Task: estimate the HSE result for Cs3CuCd2Cl9 (P-3m1).
Answer: calculated band gap 1.14 eV

Q: What does r²SCAN+rVV10 give for BaBr9Cs3Sr2 (P-3m1)?
A: The calculated band gap is 4.74 eV.

Task: estimate the HSE result for Li2TlSbBr6 (R-3).
Answer: calculated band gap 2.95 eV

Task: estimate the PBEsol+SOC result for TaOsRh2 (P4/mmm).
Answer: calculated band gap 0.00 eV

Q: What does HSE give for juangodoyite C2CuNa2O6?
A: The calculated band gap is 3.75 eV.

Task: estimate the HSE06+D3 result for Br2FOP (Pnma).
Answer: calculated band gap 5.48 eV

Task: estimate the r²SCAN result for CeCu6IO8 (Fm-3m).
Answer: calculated band gap 0.00 eV

Task: estimate the rev-vdW-DF2 result for CsLu7Se11 (Cmce).
Answer: calculated band gap 1.36 eV